Simulation summary

PET-OMAD-S (machine-learned potential) run on Cd2Mg4Se3S3 in No. 1 finished: cell volume = 298.9 Å³, number of formula units Z = 1
DFT-PBEsol run on Mg4PdCu in I422 finished: unit cell volume = 217.7 Å³, number of atoms in the cell = 12
DFT-r2SCAN run on SiZr3SnO10 in No. 160 finished: unit cell volume (hexagonal axes) = 467.2 Å³, number of formula units Z = 3
r2SCAN+D3(BJ) run on LiYI2Br2 in No. 10 finished: cell volume V = 199.1 Å³, number of atoms in the cell = 6
PET-OMat-S (machine-learned potential) run on TaVCrCo in No. 139 finished: unit cell volume (16 atoms) = 215.1 Å³
r2SCAN+rVV10 run on RbGeCl3 in No. 7 finished: unit-cell volume (20 atoms) = 599.6 Å³
DFT-r2SCAN run on Cu2Ge3O8 in No. 12 finished: conventional cell volume (26 atoms) = 267.8 Å³
DFT-HSE06 run on Cu2AgSn2 in No. 164 finished: unit cell volume (Z = 1) = 95.30 Å³, volume per atom = 19.06 Å³